Zr₂Mn₂C₃ [C2/m, #12] by r2SCAN -> first-neighbor distance r(Mn–C) 1.96 angstrom, first-neighbor distance r(Zr–C) 2.27 angstrom
Li₇IrO₆ [R3, #146] by r2SCAN -> first-neighbor distance r(Li–O) 1.86 angstrom, first-neighbor distance r(Ir–O) 1.98 angstrom
Rb₂NaAlSb₂ [Ibam, #72] by r²SCAN+rVV10 -> first-neighbor distance r(Al–Sb) 2.75 angstrom, first-neighbor distance r(Na–Sb) 3.14 angstrom, first-neighbor distance r(Rb–Sb) 3.63 angstrom
Cs2NiCdH6 [Fm-3m] by r2SCAN -> first-neighbor distance r(Ni–H) 1.51 angstrom, first-neighbor distance r(Cd–H) 2.91 angstrom, first-neighbor distance r(Cs–H) 3.21 angstrom